Calculated properties

r2SCAN+rVV10 predicts that RbCuSbCl$_5$ [No. 15] has a V$_{zz}$ at the Rb nucleus of 4.78 ×10²¹ V/m², a η$_Q$(Rb) of 0.21, a Rb NQCC (absolute value) of 15.4 MHz, a highest zero-field quadrupole resonance frequency of the Rb nuclei of 7.76 MHz, a V$_{zz}$ at the Cu nucleus of -0.72 ×10²¹ V/m² and a η$_Q$(Cu) of 0.41.